Calculated properties

r²SCAN gives NiRh3B2 (Ibam) an orbital-resolved DOS at E<sub>F</sub> for Ni 3d (eV⁻¹ per Ni atom) of 0.99, an orbital-resolved DOS at E<sub>F</sub> for Rh 4d (eV⁻¹ per Rh atom) of 0.66 and an orbital-resolved DOS at E<sub>F</sub> for B 2p (eV⁻¹ per B atom) of 0.10.
r²SCAN gives Ca4RhP (P4/mmm) an orbital-resolved DOS at E<sub>F</sub> for Ca 3d (eV⁻¹ per Ca atom) of 0.49, an orbital-resolved DOS at E<sub>F</sub> for Rh 4d (eV⁻¹ per Rh atom) of 0.21 and an orbital-resolved DOS at E<sub>F</sub> for P 3p (eV⁻¹ per P atom) of 0.25.
r²SCAN predicts that Ca<sub>2</sub>Pd<sub>3</sub>Sb<sub>2</sub> (C2/m, #12) has an orbital-resolved DOS at E<sub>F</sub> for Ca 3d (eV⁻¹ per Ca atom) of 0.36, an orbital-resolved DOS at E<sub>F</sub> for Pd 4d (eV⁻¹ per Pd atom) of 0.22, an orbital-resolved DOS at E<sub>F</sub> for Sb 5s (eV⁻¹ per Sb atom) of 0.044 and an orbital-resolved DOS at E<sub>F</sub> for Sb 5p (eV⁻¹ per Sb atom) of 0.43.
r²SCAN gives Au1 Fe3 N1 (Pm-3m) an orbital-resolved DOS at E<sub>F</sub> for Fe 3d (eV⁻¹ per Fe atom) of 0.69, an orbital-resolved DOS at E<sub>F</sub> for Au 5d (eV⁻¹ per Au atom) of 0.065 and an orbital-resolved DOS at E<sub>F</sub> for N 2p (eV⁻¹ per N atom) of 0.074.